First-principles data

PBE0 gives an As–C defect pair (As_Si–C_O) in alpha-quartz silicon(IV) oxide [P3₂21] (remark: As_Si–C_O can rearrange into a lower defect) a (-1/0) thermodynamic transition level above the valence band edge of 5.66 eV.
r2SCAN with HSE06 band edges predicts that a native O interstitial in monoclinic La2 O6 Rh1 Y1 [P2₁/c] (remark: further charges may be stable) has a (-2/0) thermodynamic transition level above the valence band edge of 1.48 eV and a (-2/0) thermodynamic transition level below the conduction band edge of 2.15 eV.